First-principles data

According to r²SCAN, EuSnSbO₆ (P312) (T = 300 K) has a frequency at 50% cumulative lattice thermal conductivity for 100 nm grains of 82 cm-1 and a frequency at 90% cumulative lattice thermal conductivity for 100 nm grains of 271 cm-1.
According to r²SCAN, lithium fluorosilicate (P321) (T = 300 K) has a frequency at 50% cumulative lattice thermal conductivity for 100 nm grains of 73 cm-1 and a frequency at 90% cumulative lattice thermal conductivity for 100 nm grains of 130 cm-1.